Simulation summary

Compound  Space group  System  Method  Result
SnHgCu2Te2S2  C2, #5  mobile electrons  HSE06 + spin-orbit coupling  Seebeck coefficient at 300 K (doping 1e+18 per cm³) -189 μV/K; Seebeck coefficient at 300 K (doping 1e+19 per cm³) -68 μV/K; Seebeck coefficient at 300 K (doping 1e+20 per cm³) -52 μV/K
Ru3TiO8  Immm, #71  -  DFT (r2SCAN)  calculated band gap 0.0 eV
LaKS2  R-3m, #166  phosphorus incorporated on the sulfur sublattice (P_S)  r2SCAN+rVV10 with HSE06 band edges  transition level above valence band (0/-1) 1.75 eV; transition level below conduction band (0/-1) 1.74 eV
ThNF  R-3m  -  DFT (r2SCAN)  gap slope with pressure -0.8 meV/GPa; calculated gap slope with log volume 0.11 eV; calculated least direct gap slope with log volume 0.11 eV; hydrostatic bulk modulus 146 GPa